When hexagonal NiTa$_4$S$_8$ (P6$_3$/mmc) is calculated with r2SCAN, the DOS(E$_F$) (with SOC) is 0.28 per eV per atom and the E$_{coh}$ with spin-orbit coupling is 5.63 eV per atom.
We ran r²SCAN+rVV10 on monoclinic AmS$_3$ (P2$_1$/m) and found that its magnitude of the Am spin magnetic moment with spin-orbit coupling is 5.44 Bohr magnetons and its magnitude of the S spin magnetic moment with spin-orbit coupling is 0.16 Bohr magnetons.
When tetragonal Ta$_4$NiGe (I422) is calculated with r2SCAN, the Ge 4p orbital occupancy per atom is 3.1 and the Ge 4p-band center vs. E$_F$ (occupied states) is -4.18 eV.
When orthorhombic InSbSe$_3$ (Pnma) is calculated with r²SCAN and r²SCAN+rVV10, the static k value is 29.3.
When F on O's site next to Li on Be's site in wurtzite BeO (P63mc) is calculated with r2SCAN, the E$_{bind}$ (> 0 is attractive) for ($\mathrm{F_{O}}$–$\mathrm{Li_{Be}}$)$^{1+}$ from $\mathrm{F_{O}}^{1+}$ + $\mathrm{Li_{Be}}^{0}$ is 0.68 eV, the E$_{bind}$ (> 0 is attractive) for ($\mathrm{F_{O}}$–$\mathrm{Li_{Be}}$)$^{0}$ from $\mathrm{F_{O}}^{1+}$ + $\mathrm{Li_{Be}}^{1-}$ is 1.24 eV and the E$_{bind}$ (> 0 is attractive) for ($\mathrm{F_{O}}$–$\mathrm{Li_{Be}}$)$^{2-}$ from $\mathrm{F_{O}}^{1-}$ + $\mathrm{Li_{Be}}^{1-}$ is -0.23 eV.
We ran r2SCAN on cubic LiRhO$_2$ and found that its average volume per atom is 9.5 Å^3/atom.
When tetragonal ZnMnSnO$_4$ (P4$_1$22) is calculated with r²SCAN+U, the magnitude of C$_Q$(Mn) is 10.2 MHz, the position of the highest-frequency peak in the manganese NQR spectrum is 2.84 MHz, the zz component of the Sn electric-field-gradient tensor in its principal axis system is 2.74 ×10²¹ V/m² and the asymmetry parameter of the electric field gradient at Sn is 0.02.
When $\mathrm{H_{i}}$ in orthorhombic RbSmMo$_2$O$_8$ (Pbcn) (in the growth that favours it most) is calculated with r²SCAN with HSE06 band edges, the E$_{form}$ (E$_F$ at midgap) is 0.42 eV.
We ran r2SCAN on tetragonal Nb$_2$VRh (P4$_2$/mmc) and found that its plasma frequency is 3.26 eV, its RMS Fermi velocity is 2.89 ×10⁵ m/s, its resistivity–mean free path product (ρλ) is 14.9 ×10⁻¹⁶ Ω m², its lowest free-carrier plasma energy is 2.58 eV, its largest principal plasma frequency is 3.55 eV and its resistivity–mean free path product along the best axis is 13.0 ×10⁻¹⁶ Ω m².
We ran HSE06 on monoclinic Li$_3$La$_2$NpSe$_6$ (C2/m) and found that its calculated direct band gap is 2.01 eV.
We ran vdW-DF2 on tetragonal ScAlN$_2$ (P$\bar{4}$m2) (at 8 GPa) and found that its calculated E$_g$^dir is 3.025 eV.
When ZrTi2Co (Pnma) is calculated with r2SCAN, the average volume per atom is 16.8 Å^3/atom.
We ran r²SCAN+SOC on neutral $\mathrm{V_{Hf}}$ in tetragonal Y$_2$HfN$_3$ (I4/mmm) (30-atom cell) and found that its average DOS within approximately ±0.4 eV of the Fermi level is 0.103 states/eV per atom.
When neutral $\mathrm{V_{Ti}}$ (site 3 of 3) in rhombohedral Ti$_5$Ga$_2$N$_3$ (R$\bar{3}$m) (40-atom cell) is calculated with r2SCAN, the average DOS within approximately ±0.4 eV of the Fermi level is 0.405 states/eV per atom.
When rhombohedral Ir$_2$CuSn$_4$ (R$\bar{3}$m) is calculated with r2SCAN, the bare conduction-electron plasma energy E$_p$ is 5.57 eV, the smallest eigenvalue of the unscreened plasma frequency tensor is 3.86 eV, the ħω of the lowest plasmon is 15.58 eV, the −ε′/ε″ (633 nm) is 0.05, the total solar absorptance of an opaque surface is 40 % and the luminous transmittance of a 10 nm thick film is 27 %.
When Na2Sc2USe6 (C2/m) is calculated with r²SCAN+rVV10, the average volume per atom is 25.6 Å^3/atom.